We ran HSE06 + spin-orbit coupling on holes in Al2SbP (P-4m2) and found that its maximum S²σ/τ at 300 K for abs(S) ≥ 100 μV/K is 4.8 ×10¹⁰ W/(m K² s) and its maximum S²σ/τ at 600 K for abs(S) ≥ 100 μV/K is 49 ×10¹⁰ W/(m K² s).

When holes in tetragonal HgCdTe₂ (#115) is calculated with r²SCAN + spin-orbit coupling (remark: The undoped crystal's own electrons and holes change the coefficient by 10 μV/K or more up to 10¹⁸ per cm³ at 300 K, up to 10¹⁹ at 600 K and up to 10¹⁹ at 900 K, and the second set's often at heavier doping and lower temperature too. Those values, of which some even have their sign reversed, hang on the gap, and on giving electrons and holes the same relaxation time. r2SCAN usually makes a gap too narrow. HSE06 gives these bands a gap of 0.45 eV), the highest power factor normalised by the relaxation time at 300 K is 4.8 ×10¹⁰ W/(m K² s), the highest power factor normalised by the relaxation time at 600 K is 14 ×10¹⁰ W/(m K² s) and the highest power factor normalised by the relaxation time at 900 K is 30 ×10¹⁰ W/(m K² s).